Within r2SCAN+rVV10, Ba3Ge2Te6 in No. 139 is found to have a cell volume (Z = 2) of 816.4 Å³ and a volume per atom of 37.11 Å³.
Zn4MgS4Se in No. 160 was studied in GGA-PBEsol, where its cell volume (hexagonal axes) equals 615.4 Å³ and its number of atoms in the cell equals 30.